Simulation summary

hexagonal BaAgP (10-10)/cubic InP (110) was studied in r2SCAN+rVV10, where its work of separation equals 0.733 J/m², its shortest distance across equals 2.31 Å and its interface dipole equals -0.692 eV.